- orthorhombic Hf₂TiO₆ in Pbcn, No. 60: r2SCAN, harmonic ω_upper/ω_lower of the lowest phonon gap (r2SCAN, 1 if none) 1.01, phonon zero-point energy computed with the r2SCAN functional 68.6 meV/atom, r2SCAN vibrational entropy at 298 K 170.1 J/(mol K)
- zircon (ZrSiO₄): r2SCAN, harmonic ω_upper/ω_lower of the lowest phonon gap (r2SCAN, 1 if none) 1.07, phonon zero-point energy computed with the r2SCAN functional 88.7 meV/atom, r2SCAN vibrational entropy at 298 K 85.2 J/(mol K) [expt.: standard entropy 84 J/(mol K) (zircon, 298 K)]
- tetragonal Fe₄Pt in I4/m, No. 87: r2SCAN, harmonic ω_upper/ω_lower of the lowest phonon gap (r2SCAN, 1 if none) 1, phonon zero-point energy computed with the r2SCAN functional 37.3 meV/atom, r2SCAN vibrational entropy at 298 K 142.5 J/(mol K)
- tetragonal V₅MoGe₂ in P4̄m2, No. 115: r2SCAN, harmonic ω_upper/ω_lower of the lowest phonon gap (r2SCAN, 1 if none) 1, phonon zero-point energy computed with the r2SCAN functional 39.3 meV/atom, r2SCAN vibrational entropy at 298 K 212.8 J/(mol K)
- orthorhombic CaB₂C₁₄ in Fmm2, No. 42: r2SCAN, harmonic ω_upper/ω_lower of the lowest phonon gap (r2SCAN, 1 if none) 1, phonon zero-point energy computed with the r2SCAN functional 157.1 meV/atom, r2SCAN vibrational entropy at 298 K 133 J/(mol K)
- monoclinic Ga₄V₂O₉ in C2/m, No. 12: harmonic phonons (r2SCAN, with PBEsol+U's Born charges) ω_upper/ω_lower of the lowest phonon gap (r2SCAN, 1 if none) 1, phonon zero-point energy computed with the r2SCAN functional 72.3 meV/atom, r2SCAN vibrational entropy at 298 K 256 J/(mol K), r²SCAN-calculated harmonic lattice heat capacity C_v at 298 K 276 J/(mol K)
- rhombohedral Sr₂O(CN₂) in R3̄m, No. 166: r2SCAN, harmonic ω_upper/ω_lower of the lowest phonon gap (r2SCAN, 1 if none) 1.56, phonon zero-point energy computed with the r2SCAN functional 77.9 meV/atom, r2SCAN vibrational entropy at 298 K 141.6 J/(mol K)
- ScTe2 in P-3m1: r2SCAN+rVV10, harmonic ω_upper/ω_lower of the lowest phonon gap (r2SCAN, 1 if none) 1.09, phonon zero-point energy computed with the r2SCAN functional 23.1 meV/atom, r2SCAN vibrational entropy at 298 K 126.3 J/(mol K)